Calculated properties

According to optPBE-vdW, a neutral Zn-site vacancy (VZn) in Cd3S2Te2Zn (space group Pm, #6) (supercell size: 32 atoms, reference: pure elements) (remark: doubtful: it includes the strain energy of another functional's geometry) has an E_form of 2.4 eV.
At the HSE06 hybrid DFT level, SrNbNiAs2 (space group I-4m2) shows a minimum optical phonon frequency ω_min at the Γ point (imaginary modes negative) of 68.92 cm-1.
According to DFT-LDA, trigonal FeGa2S4 (ferromagnetic (10-10) sheets with alternating magnetization) (remark: doubtful: it includes the strain energy of another functional's geometry) has an E − EFM (reference started ferromagnetic) of -88.51 meV per Fe atom.
According to DFT (PBEsol), NO2SrV (space group P4mm, #99) has a compression modulus of 99 GPa.